## TiZrSb in I4mm
r2SCAN+SOC results
cell volume V (Z = 2): 122.5 Å³
volume per atom: 20.41 Å³

## Ca₂GeLi in Fm-3m
r2SCAN meta-GGA results
volume of the unit cell (16 atoms): 392.2 Å³

## wurtz-stannite Cu₂HgSe₄Si
DFT (PBEsol) results
unit cell volume (16 atoms): 354.0 Å³

## Al₂InZr in P4/mmm
PET-OMAD-S (machine-learned potential) results
unit cell volume: 73.68 Å³
number of atoms in the cell: 4

## Sr16Ge15NbO48 in Fm-3m
r2SCANh results
volume of the conventional unit cell: 3558 Å³
number of formula units Z: 4

## Rh₂Ta in Cmcm
r2SCAN+SOC results
unit cell volume: 180.8 Å³
number of atoms in the cell: 12

## MoRu₃ in Pmm2
MACE-MPA-0 (machine-learned potential) results
unit cell volume: 57.74 Å³
number of formula units Z: 1

## C₂InMo₄Zn in P-6m2
DFT-LDA results
volume of the unit cell (8 atoms): 106.2 Å³

## clinopyroxene MgGeO3 in C2/c
SevenNet-l3i5 (machine-learned potential) results
unit cell volume (40 atoms): 452.4 Å³

## Ga2AlNSb2 in I-4m2
DFT (PBEsol) results
cell volume V: 237.8 Å³
number of formula units Z: 2

## KNO₂ in Cm
r2SCAN meta-GGA results
cell volume: 144.6 Å³
number of formula units Z: 2
volume per atom: 18.08 Å³

## BiO₆SbSc₂ in R3
SevenNet-0 (machine-learned potential) results
conventional cell volume (hexagonal axes): 441.0 Å³
number of atoms in the cell: 30

## C₅Nb₄Si in R3m
r2SCAN+rVV10 results
unit cell volume (hexagonal axes, Z = 3): 378.4 Å³
volume per atom: 12.61 Å³

## B₂BeCo₂ in Immm
DFT (PBE) results
cell volume: 75.80 Å³
number of formula units Z: 2
volume per atom: 7.580 Å³

## In2Ga2AsSb3 in Pmm2
DFT-LDA results
unit-cell volume (8 atoms): 233.5 Å³

## Tl2Pd5Se6 in P42/mnm
r2SCAN meta-GGA results
cell volume V: 646.9 Å³
number of formula units Z: 2

## AsPTe₃ in C2/m
DFT-LDA results
cell volume V (20 atoms): 522.9 Å³

## AlO₄Ta in F-43m
DFT-LDA results
cell volume: 557.6 Å³
number of atoms in the cell: 24

## O₆PbSnTi₂ in P4mm
r2SCAN meta-GGA results
conventional cell volume: 133.0 Å³
number of formula units Z: 1

## β-AlLi in Fd-3m
r2SCAN meta-GGA results
unit cell volume (Z = 8): 255.2 Å³
volume per atom: 15.95 Å³

## Sc2Mo4Al3C3 in Cmcm
r2SCAN meta-GGA results
volume of the conventional unit cell (Z = 4): 680.6 Å³

## wolframite-type O₄ScTa
PET-OMat-S (machine-learned potential) results
volume of the conventional unit cell (Z = 2): 143.5 Å³

## MgO₆Sn₂Zn in R3
DFT (PBE) results
unit-cell volume (hexagonal axes): 354.6 Å³
number of atoms in the cell: 30
volume per atom: 11.82 Å³

## Ti6SnBi2 in P-62m
PET-OMat-S (machine-learned potential) results
unit cell volume (9 atoms): 180.2 Å³

## Bi₇Br₁₂Ir in R-3m
r2SCAN+rVV10 results
unit cell volume (hexagonal axes, Z = 3): 2003 Å³

## InAl2Sb3 in P3m1
r2SCAN+rVV10 results
unit cell volume: 185.5 Å³
number of atoms in the cell: 6
volume per atom: 30.92 Å³

## La₄Ru₂Zn₃ in C2/m
r2SCAN meta-GGA results
cell volume V (Z = 2): 446.0 Å³
volume per atom: 24.78 Å³

## AuBaCu in P-6m2
vdW-DF2 results
cell volume V: 88.89 Å³
number of formula units Z: 1
volume per atom: 29.63 Å³

## MoTa₂Zr in Fm-3m
r2SCAN+rVV10 results
unit cell volume: 287.8 Å³
number of formula units Z: 4

## In₄Sr in I4/mmm
r2SCAN meta-GGA results
unit cell volume (10 atoms): 292.4 Å³
volume per atom: 29.24 Å³

## SrCu2Ag3 in R3m
HSE06 hybrid DFT results
unit cell volume (hexagonal axes, Z = 3): 358.0 Å³
volume per atom: 19.89 Å³

## AlLiO₄Ti in Pnma
r2SCANh results
cell volume V: 255.6 Å³
number of atoms in the cell: 28